DFT results

According to r2SCAN, In on the Ga site complexed with Sn on the Ga site (InGa–SnGa) in zinc-blende GaAs has a minimum energy found with respect to the nearest pair for charge +1 and defect–defect distance 5.67 Å of -0.01 eV. At the r2SCAN level, Hf on the Al site complexed with Zn on the Al site (HfAl–ZnAl) in α-Al2O3 (space group R-3c, rhombohedral) shows a minimum energy found with respect to the nearest pair for charge 0 and defect–defect distance 3.85 Å of 0.39 eV. At the r2SCAN level, O on P's site next to a vacancy of Ga in zinc-blende GaP (space group F-43m) shows a minimum energy found with respect to the nearest pair for charge -2 and defect–defect distance 4.52 Å of 1.37 eV. At the r2SCAN level, Be on the Ga site complexed with Si on the Sb site (BeGa–SiSb) in zinc-blende GaSb shows a minimum energy found with respect to the nearest pair for charge -2 and defect–defect distance 5.09 Å of -0.30 eV.